DFT results

Compound  Space group  Case  Theory  Remark  Result
RbSnVCl6  P312  -  r2SCAN+U+rVV10 shifted to the HSE06 gap  -  computed blueshift of the absorption onset from the bandgap 0.02 eV; threshold energy for direct absorption of 10 per micrometer 1.88 eV; η_max of an ideal 0.5 μm thick solar cell (direct transitions only) 20.1 %
Sr3Ti2O5F4  I4/mmm  (001) surface, ending in half a plane of F over Sr, from the bulk band edges  HSE06 hybrid DFT  -  surface electron affinity χ 4.86 eV
TaSiAs  P4/nmm  electron carriers  r2SCAN + spin-orbit coupling  The undoped crystal's own electrons and holes change the coefficient by 10 μV/K or more up to 10²¹ per cm³ at 300 K, up to 10²¹ at 600 K and up to 10²¹ at 900 K, and the second set's often at heavier doping and lower temperature too. Those values, of which some even have their sign reversed, hang on the overlap, and on giving electrons and holes the same relaxation time. r2SCAN can close a real gap. HSE06 gives these bands no gap  thermoelectric power (TEP) at room temperature with doping of 1e+18 per cubic centimetre 4 μV K⁻¹; thermoelectric power (TEP) at room temperature with doping of 1e+19 per cubic centimetre 4 μV K⁻¹; thermoelectric power (TEP) at room temperature with doping of 1e+20 per cubic centimetre 2 μV K⁻¹; thermoelectric power (TEP) at room temperature with doping of 1e+21 per cubic centimetre -22 μV K⁻¹
MnPd3Ag2  Cmmm  -  r2SCAN meta-GGA  -  manganese electric field gradient (Vzz) -0.92 ×10²¹ V/m²; electric field gradient asymmetry η at the manganese nucleus 0.21; abs(CQ) for Mn 7.33 MHz; highest Mn NQR frequency 2.18 MHz
Sc5Co2Ag  I4/mcm  -  r2SCAN meta-GGA  -  ΔHf -0.18 eV/atom
La2Y3Ta2O12  C2/m  -  r2SCAN meta-GGA  doubtful: a missing or small moment may come from starting with too little spin, or none  electronic DOS in a window of about ±0.4 eV centered on the Fermi energy 0.097 states/eV per atom
CsAg2CeCl6  R-3  -  r2SCAN+U  -  magnetic moment at the Ce site 0.99 Bohr magnetons
CaMnF5  C2/c  (11-2) slab, terminated by F over F and F  r2SCAN+U  -  ESS − EV (filled surface states) 0.31 eV; direction-averaged surface stress (tensile positive) 0.7 N/m
Tl3VSe4  I-43m  (100) slab, terminated by 2 Se over Tl3V  r2SCAN+rVV10  -  computed energy gap at the surface 1.54 eV
AgCuPtO4  C2/m  absolute temperature 300 K  r2SCAN meta-GGA  -  median mean free path of heat carriers 29 nm; thermal-conductivity-weighted median phonon group velocity 2.2 km s⁻¹; median τ of heat-carrying phonons 12 ps
Tl3InAt4  I4/mmm  -  r2SCAN+rVV10  -  per-atom electron population of the occupied In(5p) states 1.0; occupied In 5p band centre relative to the VBM -3.48 eV; per-atom electron population of the occupied At(6p) states 5.1; occupied At 6p band centre relative to the VBM -2.37 eV
TaNb5C3  R3  titanium-on-tantalum substitution, sublattice concentration 1/4  r2SCAN+SOC  doubtful: it includes the strain energy of another functional's geometry  substitution energy E_sub -0.07 eV